AgNa2RbO2 in Pnnm by r²SCAN → unit-cell volume 226.2 Å³, number of formula units Z 2
LaBaNaH6 in P3 by r²SCAN+rVV10 → volume of the conventional unit cell (Z = 1) 134.4 Å³
CrNi2CuO6 in I4_1/amd by r²SCAN+U → conventional cell volume 824.0 Å³, number of atoms in the cell 80
Sn2LaO3I in Pmma by r²SCAN+rVV10 → conventional cell volume (28 atoms) 574.8 Å³
FeMo11Si24 in C2 by r²SCAN → cell volume V (72 atoms) 951.8 Å³
SnSi3Ge3C in Cm by r²SCAN → cell volume 316.3 Å³, number of formula units Z 2, volume per atom 19.77 Å³
Al2PrSi2 in P-3m1 by GGA-PBE → unit cell volume (5 atoms) 107.2 Å³, volume per atom 21.45 Å³
IrNbB in Pnma by GGA-PBE → cell volume (12 atoms) 152.2 Å³